First-principles data

monoclinic SrTiGe2O7 in C2; r2SCAN; bulk modulus 113 GPa
Tm2Ni21B6 in Fm-3m; r2SCAN; bulk modulus 222 GPa
monoclinic BiAlO3 in P2_1/c; r2SCAN; bulk modulus 31.6 GPa
monoclinic PbTiO3 in C2/m; r2SCAN+rVV10; bulk modulus 76.9 GPa [measured: PbTiO3 (tetragonal perovskite, P4mm): bulk modulus 82.4 GPa (powder, 298 K, Birch-Murnaghan fit, K0' fixed at 4, diamond-anvil X-ray diffraction)]
monoclinic Cs2S2O3·H2O in C2/m; r2SCAN; bulk modulus 19.0 GPa
tetragonal Ti5MnFe4 in P4/mmm; r2SCAN; bulk modulus 182 GPa
tetragonal Cd2SnGeAs4 in I-4; r2SCAN+rVV10; bulk modulus 60.5 GPa